Ca3Cu2Al3 [Pnma]
functional: r2SCAN
Cu–Al nearest-neighbor distance: 2.52 angstrom
Ca–Al nearest-neighbor distance: 3.02 angstrom
Ca–Cu nearest-neighbor distance: 3.08 angstrom

monoclinic cesium dihydrogen phosphate [P2_1]
functional: r2SCAN
H–O nearest-neighbor distance: 1.00 angstrom
P–O nearest-neighbor distance: 1.50 angstrom
Cs–O nearest-neighbor distance: 3.12 angstrom